Simulation summary

MgScGaO4 in Imma; r2SCAN meta-GGA; mean Bader atomic volume of magnesium 4.5 Å^3; mean Bader atomic volume of scandium 8.0 Å^3; mean Bader atomic volume of gallium 9.0 Å^3; mean Bader atomic volume of oxygen 13.7 Å^3
trigonal LaCu3Se3 in P-31m; r2SCAN meta-GGA; mean Bader atomic volume of lanthanum 21.3 Å^3; mean Bader atomic volume of copper 14.4 Å^3; mean Bader atomic volume of selenium 27.9 Å^3
MgPdZnIn in Pmmm; r2SCAN meta-GGA; mean Bader atomic volume of magnesium 5.8 Å^3; mean Bader atomic volume of palladium 23.4 Å^3; mean Bader atomic volume of zinc 18.4 Å^3; mean Bader atomic volume of indium 20.8 Å^3
monoclinic Sr3Mg2P4 in C2/m; r2SCAN meta-GGA; mean Bader atomic volume of strontium 19.6 Å^3; mean Bader atomic volume of magnesium 6.6 Å^3; mean Bader atomic volume of phosphorus 37.2 Å^3
tetragonal Pd6SnTe in P4/mmm; r2SCAN meta-GGA; mean Bader atomic volume of palladium 16.1 Å^3; mean Bader atomic volume of tin 15.4 Å^3; mean Bader atomic volume of tellurium 19.6 Å^3
monoclinic RbCoHfS3 in P21/m; r2SCAN meta-GGA; mean Bader atomic volume of rubidium 26.8 Å^3; mean Bader atomic volume of cobalt 12.4 Å^3; mean Bader atomic volume of hafnium 12.3 Å^3; mean Bader atomic volume of sulfur 28.1 Å^3
orthorhombic MoN2F5 in Immm; r2SCAN+U+rVV10; mean Bader atomic volume of molybdenum 9.1 Å^3; mean Bader atomic volume of nitrogen 16.9 Å^3; mean Bader atomic volume of fluorine 15.5 Å^3
monoclinic Hf2Pd3Zn2 in C2/m; r2SCAN meta-GGA; mean Bader atomic volume of hafnium 13.8 Å^3; mean Bader atomic volume of palladium 20.0 Å^3; mean Bader atomic volume of zinc 14.9 Å^3
rhombohedral Ca3Au8Bi in R3m; r2SCAN meta-GGA; mean Bader atomic volume of calcium 14.0 Å^3; mean Bader atomic volume of gold 23.2 Å^3; mean Bader atomic volume of bismuth 28.6 Å^3
Pb4FeSb3O13 in R3m; r2SCAN+U; mean Bader atomic volume of lead 21.1 Å^3; mean Bader atomic volume of iron 7.8 Å^3; mean Bader atomic volume of antimony 9.0 Å^3; mean Bader atomic volume of oxygen 13.2 Å^3
C2H5N4O3PZn in P21/c; r2SCAN+rVV10; mean Bader atomic volume of zinc 11.0 Å^3; mean Bader atomic volume of carbon 5.5 Å^3; mean Bader atomic volume of phosphorus 3.7 Å^3; mean Bader atomic volume of oxygen 16.7 Å^3; mean Bader atomic volume of nitrogen 18.2 Å^3; mean Bader atomic volume of hydrogen 4.1 Å^3
Sc4Pd3Sn in R-3m; r2SCAN meta-GGA; mean Bader atomic volume of scandium 11.4 Å^3; mean Bader atomic volume of palladium 26.1 Å^3; mean Bader atomic volume of tin 28.3 Å^3
monoclinic Ca2LaPd4Ga2 in C2/m; r2SCAN meta-GGA; mean Bader atomic volume of calcium 14.4 Å^3; mean Bader atomic volume of lanthanum 23.1 Å^3; mean Bader atomic volume of palladium 24.8 Å^3; mean Bader atomic volume of gallium 19.9 Å^3
monoclinic C8H6Br2CuN2 in C2/m; r2SCAN+rVV10; mean Bader atomic volume of copper 11.8 Å^3; mean Bader atomic volume of carbon 9.8 Å^3; mean Bader atomic volume of nitrogen 12.2 Å^3; mean Bader atomic volume of hydrogen 5.5 Å^3; mean Bader atomic volume of bromine 35.2 Å^3
La5CuGa4 in P4/mmm; r2SCAN meta-GGA; mean Bader atomic volume of lanthanum 24.7 Å^3; mean Bader atomic volume of copper 25.1 Å^3; mean Bader atomic volume of gallium 28.7 Å^3
monoclinic CuNiCoO4 in C2/m; r2SCAN+U; mean Bader atomic volume of copper 10.8 Å^3; mean Bader atomic volume of nickel 7.5 Å^3; mean Bader atomic volume of cobalt 7.1 Å^3; mean Bader atomic volume of oxygen 10.4 Å^3
monoclinic TlCoGaF6 in C2; r2SCAN+U; mean Bader atomic volume of thallium 31.9 Å^3; mean Bader atomic volume of cobalt 9.6 Å^3; mean Bader atomic volume of gallium 6.5 Å^3; mean Bader atomic volume of fluorine 15.3 Å^3
tetragonal Ru2TaSn in I4/mmm; r2SCAN meta-GGA; mean Bader atomic volume of ruthenium 17.5 Å^3; mean Bader atomic volume of tantalum 13.3 Å^3; mean Bader atomic volume of tin 15.6 Å^3
orthorhombic HoCoC2 in Amm2; r2SCAN meta-GGA; mean Bader atomic volume of holmium 13.8 Å^3; mean Bader atomic volume of cobalt 12.2 Å^3; mean Bader atomic volume of carbon 10.4 Å^3
Mg4Cu3Au in P4/mmm; r2SCAN meta-GGA; mean Bader atomic volume of magnesium 5.8 Å^3; mean Bader atomic volume of copper 23.8 Å^3; mean Bader atomic volume of gold 31.8 Å^3
SrCaZr2O6 in Cmmm; r2SCAN meta-GGA; mean Bader atomic volume of strontium 16.4 Å^3; mean Bader atomic volume of calcium 13.1 Å^3; mean Bader atomic volume of zirconium 9.8 Å^3; mean Bader atomic volume of oxygen 14.5 Å^3
ZrCo4B4 in P42/n; r2SCAN meta-GGA; mean Bader atomic volume of zirconium 11.9 Å^3; mean Bader atomic volume of cobalt 10.0 Å^3; mean Bader atomic volume of boron 7.8 Å^3
tetragonal Li2ReF6 in P42/mnm; r2SCAN meta-GGA; mean Bader atomic volume of lithium 3.0 Å^3; mean Bader atomic volume of rhenium 11.6 Å^3; mean Bader atomic volume of fluorine 13.6 Å^3
monoclinic Nd4Mg3Co2 in P2/m; r2SCAN meta-GGA; mean Bader atomic volume of neodymium 26.6 Å^3; mean Bader atomic volume of magnesium 25.0 Å^3; mean Bader atomic volume of cobalt 26.2 Å^3